Calculated properties

Mg2Ga2Se3S2 (P-3m1), at 300 K by r²SCAN+rVV10 -> median group velocity of heat-carrying phonons along the direction of lowest thermal conductivity 1.2 km/s, median phonon scattering time for heat-carrying modes in the direction of poorest heat conduction 51 ps